compound & symmetry & method & result \\
\hline
cubic Cu1 Ni4 Se8 & F-43m, no. 216 & r2SCAN, harmonic & r²SCAN maximum phonon frequency ω_max 278 cm⁻¹; min. cell-doubling phonon freq. (r2SCAN, imaginary as negative) 44 cm⁻¹; upper-to-lower edge frequency ratio of the lowest phonon band gap (r2SCAN, 1 if no gap) 1.07; volumetric lattice heat capacity C_V/V at 298 K from r2SCAN harmonic phonons 2.021 MJ/(m³·K) \\
tetragonal Al2 B8 Co7 Fe2 & I-4m2, no. 119 & r2SCAN, harmonic & r²SCAN maximum phonon frequency ω_max 849 cm⁻¹; min. cell-doubling phonon freq. (r2SCAN, imaginary as negative) 38 cm⁻¹; upper-to-lower edge frequency ratio of the lowest phonon band gap (r2SCAN, 1 if no gap) 1.03; volumetric lattice heat capacity C_V/V at 298 K from r2SCAN harmonic phonons 3.59 MJ/(m³·K) \\
orthorhombic Ir1 Os2 Te6 & Pbca, no. 61 & r2SCAN, harmonic & r²SCAN maximum phonon frequency ω_max 206 cm⁻¹; min. cell-doubling phonon freq. (r2SCAN, imaginary as negative) 23 cm⁻¹; upper-to-lower edge frequency ratio of the lowest phonon band gap (r2SCAN, 1 if no gap) 1; RMS displacement of Te along one axis at 0 K (r2SCAN) 0.0314 Å; average vibrational frequency of Te (r2SCAN) 152 cm⁻¹; tellurium mean force constant ⟨F⟩ calculated with r2SCAN 188 N/m \\